Calculated properties

compound; symmetry; functional; result
Ruddlesden–Popper Ti3Sr4O10; -; rigid-ion Morse (force field); "volume of the conventional unit cell (Z = 2) 435.9 Å³; volume per atom 12.82 Å³"
InGeO; C2/m, No. 12; DFT-r2SCAN; "conventional cell volume 2864 Å³; number of formula units Z 48"
InSb2; P6/mmm, No. 191; DFT-PBEsol; cell volume (3 atoms) 80.56 Å³
Ga3Ni4Co2Ta3; I4/mmm, No. 139; DFT-r2SCAN; "cell volume V 312.2 Å³; number of atoms in the cell 24"
Ga8Pd2Rh; C2/m, No. 12; DFT-r2SCAN; unit cell volume (Z = 2) 357.5 Å³
Cd3S2Se; R3m, No. 160; Stillinger-Weber (force field); cell volume (hexagonal axes, 18 atoms) 463.7 Å³
Hg2MgSe3; Cm, No. 8; PET-MAD-S 1.6 (machine-learned potential); "conventional cell volume 686.5 Å³; number of atoms in the cell 24"
ilmenite-type SnCaO3; -; r²SCAN+rVV10; "volume of the conventional unit cell (hexagonal axes) 397.5 Å³; number of formula units Z 6"
Na3KC4N4; Pm, No. 6; DFT-r2SCAN; unit-cell volume (12 atoms) 349.2 Å³
Mg2Hf3GeO10; Cm; MACE-MPA-0 (machine-learned potential); cell volume (Z = 2) 415.4 Å³
GaAlAg2O4; P2/m, No. 10; DFT-r2SCAN; "unit cell volume 91.92 Å³; number of atoms in the cell 8"
Mn7TlO12; Im-3, No. 204; DFT-r2SCAN; "unit-cell volume 404.8 Å³; number of atoms in the cell 40"